{"formula": "Fe6OF11", "sg": "Cm", "xc": "r²SCAN+U", "ΔE_f [eV atom⁻¹]": -2.45}
{"formula": "MnPt3B", "sg": "Pm-3m", "xc": "r²SCAN", "ΔE_f [eV atom⁻¹]": -0.30}
{"formula": "Ag4InGaO8", "sg": "I-4", "xc": "MACE-MPA-0 (machine-learned potential)", "ΔE_f [eV atom⁻¹]": -0.68}
{"formula": "Zr3Ti3Ge2Si", "sg": "P-62m", "xc": "r²SCAN+D3(BJ)+SOC", "ΔE_f [eV atom⁻¹]": -0.89}
{"formula": "Ga5P2As2Sb", "sg": "C2", "xc": "r²SCAN", "ΔE_f [eV atom⁻¹]": -0.41}
{"formula": "HfCo4B4", "sg": "P42/n", "xc": "r²SCAN", "ΔE_f [eV atom⁻¹]": -0.43}
{"formula": "AuZn", "sg": "I41/amd", "expt.": "AuZn (Pm-3m): formation enthalpy -46.1 kJ/mol (298 K)", "xc": "r²SCAN", "ΔE_f [eV atom⁻¹]": -0.22}
{"formula": "BaCaAg10", "sg": "Pmmm", "xc": "r²SCAN", "ΔE_f [eV atom⁻¹]": -0.16}
{"formula": "LaV(PO4)2", "sg": "C2", "xc": "r²SCAN+U", "ΔE_f [eV atom⁻¹]": -2.96}
{"formula": "Cs3PtP2", "sg": "C2/c", "xc": "r²SCAN+rVV10", "ΔE_f [eV atom⁻¹]": -0.56}
{"formula": "Sr4Ca3Zn", "sg": "P4/mmm", "xc": "r²SCAN", "ΔE_f [eV atom⁻¹]": -0.03}
{"formula": "C10H8ClNO2S", "sg": "P-1", "xc": "r²SCAN", "remark": "doubtful: it includes the strain energy of another functional's geometry", "ΔE_f [eV atom⁻¹]": -0.13}
{"formula": "Zn2GaSbN4", "sg": "I-4", "xc": "r²SCAN+rVV10", "ΔE_f [eV atom⁻¹]": -0.22}
{"formula": "TlNiP3O9", "sg": "R3", "xc": "r²SCAN+U", "ΔE_f [eV atom⁻¹]": -2.18}
{"formula": "MnAl2", "sg": "Cmmm", "xc": "r²SCAN", "ΔE_f [eV atom⁻¹]": -0.25}
{"formula": "TiMoS2Se2", "sg": "P-6m2", "xc": "HSE", "remark": "doubtful: it includes the strain energy of another functional's geometry", "ΔE_f [eV atom⁻¹]": -1.02}
{"formula": "HfZrTi2S8", "sg": "P2/m", "xc": "rev-vdW-DF2", "ΔE_f [eV atom⁻¹]": -1.58}
{"formula": "Hg2Ge2PAs3", "sg": "P1", "xc": "r²SCAN", "ΔE_f [eV atom⁻¹]": 0.00}
{"formula": "AgAlSiTe4", "sg": "I-4", "xc": "r²SCAN+rVV10", "ΔE_f [eV atom⁻¹]": -0.27}
{"formula": "PdPt6", "sg": "C2/m", "xc": "r²SCAN", "ΔE_f [eV atom⁻¹]": -0.02}
{"formula": "Ag2SiSe3", "sg": "P21/c", "xc": "r²SCAN", "ΔE_f [eV atom⁻¹]": -0.34}
{"formula": "Ga3AlP4", "sg": "I-42m", "xc": "r²SCAN", "ΔE_f [eV atom⁻¹]": -0.58}
{"formula": "Nb4SnC2S", "sg": "P-6m2", "xc": "r²SCAN", "ΔE_f [eV atom⁻¹]": -0.72}
{"formula": "CsBaPTe4", "sg": "P21/m", "xc": "r²SCAN+rVV10", "ΔE_f [eV atom⁻¹]": -0.90}